Simulation summary

When Ni4SiB [P2_1/m, no. 11] is calculated with r2SCAN, the unit cell volume is 117.8 Å³ and the number of formula units Z is 2.
When BaLu7W8O32 [P1] is calculated with r²SCAN+U, the unit cell volume (Z = 1) is 585.1 Å³.
We ran PBEsol on CdSnO3 [R-3c] and found that its unit cell volume (hexagonal axes) is 371.7 Å³, its number of atoms in the cell is 30 and its volume per atom is 12.39 Å³.
We ran r²SCAN+D3(BJ) on Ga2TeSe [P63mc] and found that its unit cell volume is 219.6 Å³ and its number of formula units Z is 2.